Calculated properties

DFT (r2SCAN) run on InGaSn (Fmmm) finished: σ_abs/V for a small spherical nanoparticle in water at λ = 400–700 nm = 3.7 μm²/μm³, σ_abs/V for a small spherical nanoparticle in water at λ = 700–1350 nm = 1.1 μm²/μm³
r2SCAN+rVV10 run on C6H18I2N2 (P21/c) finished: V_zz at the N nucleus = 1.27 ×10²¹ V/m², EFG asymmetry parameter η at the N site = 0.32, unsigned quadrupole coupling constant (QCC) of N = 0.629 MHz, maximum nitrogen nuclear quadrupole resonance (NQR) frequency = 0.522 MHz, V_zz at the I nucleus = -8.21 ×10²¹ V/m², EFG asymmetry parameter η at the I site = 0.44
r2SCAN+rVV10 run on AgMo(PO4)F2 (P-1) finished: crystal density = 4.43 g cm⁻³, energy above the convex hull of competing phases = 97 meV/atom, cohesive energy = 4.94 eV/atom
HSE06+BSE run on C8H2F4O4 (C2/m), at 4.5 GPa finished: binding energy of the lowest Q = 0 exciton = 2.655 eV, spectral position of the lowest-energy bright exciton = 3.280 eV, index of refraction n at a wavelength of 589 nm accounting for electron-hole attraction = 1.794
DFT (r2SCAN) run on SrMg4Au5 (P4/mmm) finished: Fermi-level density of states = 0.35 per eV per atom
r2SCAN+rVV10 run on TlSn2Br6 (C2/m) finished: 450 nm reflectance = 12 %, 550 nm reflectance = 15 %, 633 nm reflectance = 31 %, 650 nm reflectance = 34 %
r2SCAN with HSE06 band edges run on kyanite (Al2SiO5) (P-1), interstitial Al (remark: further charges may be stable) finished: number of singly occupied orbitals in the +3 charge state = 0.00, number of singly occupied orbitals in the +2 charge state = 1, number of singly occupied orbitals in the +1 charge state = 0.00
DFT (r2SCAN) run on MgPtAl3 (P21/m) finished: mean Mg Bader volume = 7.8 Å3, mean Pt Bader volume = 38.8 Å3, mean Al Bader volume = 13.9 Å3
r2SCAN+rVV10 run on C19H14FN3O3 (P-1) finished: energy above hull (E_hull) = 360 meV/atom, cohesive energy = 5.16 eV/atom, crystal density = 1.47 g cm⁻³
DFT (PBEsol) run on Li2AlO2F (P-3m1) finished: lowest zone-center optical phonon frequency (negative if imaginary) = 153.8 cm-1, mean clamped-ion dielectric constant = 2.751, κ_l,avg (300 K) = 14.42 W/(m·K), lattice contribution to the thermal conductivity normal to the c axis at 300 K = 18.20 W/(m·K), c-axis κ_lat at 300 K = 6.863 W/(m·K), κ_l,avg (300 K, no isotope scattering) = 14.66 W/(m·K)
DFT (r2SCAN) run on Y6TeSe3S2 (C2/m) finished: mean Y Bader volume = 16.2 Å3, mean Te Bader volume = 37.1 Å3, mean Se Bader volume = 32.3 Å3, mean S Bader volume = 28.0 Å3
r2SCAN+rVV10 run on I-Cu2MoS4 finished: energy above hull (E_hull) = 69 meV/atom, cohesive energy = 4.32 eV/atom, crystal density = 4.02 g cm⁻³
r2SCAN+D4 run on BiPO4 (Cmcm) finished: lowest zone-center optical phonon frequency (negative if imaginary) = -37.26 cm-1, mean clamped-ion dielectric constant = 3.953, mean long-wavelength refractive index = 1.988
DFT (r2SCAN) run on Hf5Mn4Al (P4/mmm) finished: mean Hf Bader volume = 15.6 Å3, mean Mn Bader volume = 17.9 Å3, mean Al Bader volume = 19.4 Å3
r2SCAN shifted to the HSE06 gap run on LaYO3 (P21/m) finished: n_∞ = 1.85, ε_inf = 3.44, refractive index n (λ = 589 nm) = 1.89, long-wavelength birefringence = 0.037, optical anisotropy Δn (589 nm) = 0.039, Abbe value = 37
DFT (r2SCAN) run on CuCoHfS4 (Imma) finished: modulus of rigidity (G) = 43.0 GPa, tensile modulus = 113 GPa, ν = 0.31, crystal density = 5.76 g cm⁻³, incompressibility K = 101 GPa, universal anisotropy factor A_U = 0.22
r2SCAN+U run on BaSnVF6 (P1) finished: elastic constant C45 = -6.9 GPa, elastic constant C46 = 3.8 GPa, elastic constant C56 = 5.7 GPa
r2SCAN+rVV10 with HSE06 band edges run on P21/c As2Se3(010) on P42/ncm AuBr(001) finished: valence band offset (As2Se3 relative to AuBr) = 0.15 eV, conduction band offset (As2Se3 relative to AuBr) = -0.39 eV
DFT (r2SCAN) run on ZnAl2SnP4 (I-42m) finished: magnetic moment = 0.00 μB per atom
DFT (r2SCAN) run on La2PdAg3 (Pmm2) finished: bulk resistivity times mean free path along the axis where the product is largest = 19.0 ×10⁻¹⁶ Ω m²
HSE06+SOC run on Ca2Si5N8 (Cc), hole carriers finished: Seebeck coefficient S at T = 300 K and doping concentration 1e+18 cm⁻³ = 693 μV K⁻¹, Seebeck coefficient S at T = 300 K and doping concentration 1e+19 cm⁻³ = 495 μV K⁻¹, Seebeck coefficient S at T = 300 K and doping concentration 1e+20 cm⁻³ = 297 μV K⁻¹, Seebeck coefficient S at T = 300 K and doping concentration 1e+21 cm⁻³ = 108 μV K⁻¹
DFT (r2SCAN) run on TiP4O12 (C2/c) finished: V_zz at the Ti nucleus = -3.34 ×10²¹ V/m², EFG asymmetry parameter η at the Ti site = 0.14, unsigned quadrupole coupling constant (QCC) of Ti = 19.9 MHz, maximum titanium nuclear quadrupole resonance (NQR) frequency = 4.26 MHz
DFT (r2SCAN) run on Mg3MoN4 (C2/m), at 300 K finished: 3rd-order/2nd-order force ratio in percent for thermal displacements with classical statistics = 14, 4ph percentage of the scattering rate of heat-carrying modes = 4, 100 × κ_C/(κ_P + κ_C) = 2
r2SCAN+U run on CuMn2O4 (Imma) finished: ratio of bulk to shear moduli (K/G) = 2.79, P-wave velocity V_P = 6.72 km/s, v_t = 3.31 km/s, mean sound velocity v_m = 3.72 km/s, T_D = 505 K, amorphous limit of the lattice thermal conductivity = 1.5 W/(m·K)